AgCoSc<sub>4</sub> [No. 216]; DFT (r2SCAN); electric field gradient (EFG) V<sub>zz</sub> at cobalt nuclei 6.40 ×10²¹ V/m²; (V<sub>xx</sub> − V<sub>yy</sub>)/V<sub>zz</sub> at the Co site 0.00; magnitude of the Co quadrupole coupling constant 65.0 MHz; max. NQR freq. (Co) 13.9 MHz; electric field gradient (EFG) V<sub>zz</sub> at silver nuclei -2.61 ×10²¹ V/m²; (V<sub>xx</sub> − V<sub>yy</sub>)/V<sub>zz</sub> at the Ag site 0.00
GeSi2As4 [I-42m]; DFT (r2SCAN); electric field gradient (EFG) V<sub>zz</sub> at arsenic nuclei -12.8 ×10²¹ V/m²; (V<sub>xx</sub> − V<sub>yy</sub>)/V<sub>zz</sub> at the As site 0.28; magnitude of the As quadrupole coupling constant 96.0 MHz; max. NQR freq. (As) 48.7 MHz